DFT results

[PBEsol] GaAlN2 (C2/m): theoretical smallest direct gap = 0.598 eV
[GLLB-SC] C20Cl14N4 (P-1), at 3 GPa: theoretical smallest direct gap = 2.001 eV
[r2SCAN+SOC] orthorhombic Au1 Cs1 Mg1 Se2 (Cmme): theoretical smallest direct gap = 2.421 eV
[TASK] tetragonal sodium lithium sulfate (NaLiSO4) (I-4): theoretical smallest direct gap = 9.135 eV